Calculated properties

| compound | space group | method | result |
|---|---|---|---|
| Ra₂YbB₆O₁₂ | R-3 | r²SCAN | Ra 6d projected DOS at the Fermi level (states/eV per Ra atom) 0.004; Yb 5d projected DOS at the Fermi level (states/eV per Yb atom) 0.001; Yb 4f projected DOS at the Fermi level (states/eV per Yb atom) 3.08; B 2p projected DOS at the Fermi level (states/eV per B atom) 0.002; O 2p projected DOS at the Fermi level (states/eV per O atom) 0.001 |
| SrMgAg₄ | F-43m | r²SCAN | Sr 4d projected DOS at the Fermi level (states/eV per Sr atom) 1.34; Ag 4d projected DOS at the Fermi level (states/eV per Ag atom) 0.070 |
| Sc₆NiSn₂ | P-62m | r²SCAN | Sc 3d projected DOS at the Fermi level (states/eV per Sc atom) 0.78; Ni 3d projected DOS at the Fermi level (states/eV per Ni atom) 0.21; Sn 5s projected DOS at the Fermi level (states/eV per Sn atom) 0.009; Sn 5p projected DOS at the Fermi level (states/eV per Sn atom) 0.21 |
| Mn₅S₆ | P-31c | r²SCAN | Mn 3d projected DOS at the Fermi level (states/eV per Mn atom) 0.25; S 3p projected DOS at the Fermi level (states/eV per S atom) 0.30 |